Computed values

PET-OMATPES (a learned potential that was trained on r2SCAN), at its own relaxed structure and not DFT's gives CdI2-type stannic selenide a volume of the conventional unit cell (3 atoms) of 83.37 Å³.
r2SCAN+rVV10 predicts that BaSnAs2 [I-42d] has a unit cell volume of 497.4 Å³ and a number of formula units Z of 4.
r2SCAN+U predicts that FeTiO<sub>3</sub> (iron titanium trioxide) [Cc] has a unit cell volume of 210.6 Å³ and a number of atoms in the cell of 20.
PET-OMat-S (machine-learned potential) predicts that chalcopyrite lithium selenoindate has a unit cell volume (16 atoms) of 433.1 Å³.